Calculated properties

Ca$_{2}$In$_{2}$S$_{5}$ in #164, +1.6% biaxial strain in the (0001) plane
functional: rVV10
lowest Γ-point phonon frequency excluding acoustic modes (imaginary reported as negative): 32.24 cm-1

Fm-3m Al(110) on P-3m1 ThCu2P2(0001)
functional: r2SCAN+rVV10
remark: this method failed a lab check: work of separation
work of separation W$_{sep}$: 1.27 J/m^2

Co$_{5}$Ag$_{3}$ in #10, neutral vacancy on the Co sublattice (site 2 of 3), 32-atom cell
functional: DFT-PBEsol
DOS within ~0.4 eV of E$_{F}$: 1.136 states/eV per atom
spin polarization near the Fermi level: -71.81 %
net magnetic moment of the simulation cell (spin only): 32.34 μ_B
largest single-site spin moment (m$_{max}$): 1.801 μ_B

Nb2W3MoC6 in Pmm2, neutral Mo vacancy, 48-atom cell
functional: DFT (r2SCAN)
mean radial displacement of the defect's first coordination shell (positive outward): 0.144 angstrom
maximum atomic displacement in the host lattice: 0.168 angstrom

ilmenite-type zinc metatitanate in #148, at 300 K
functional: DFT (r2SCAN)
median heat-carrier MFP: 34 nm
median speed of heat-carrying phonons: 3.9 km s⁻¹
median lifetime of heat-carrying phonons: 7.2 ps

B$_{2}$AsP in #115, 3 + 3 superlattice
functional: GFN1-xTB (tight binding)
hole effective mass (harmonic mean over directions): 0.217 m0

CuNCO in #11
functional: rev-vdW-DF2
E$_{f}$: -0.36 eV/atom

RbLiCd$_{3}$O$_{4}$ in #8
functional: hybrid DFT (HSE06)
theoretical band-gap energy: 2.09 eV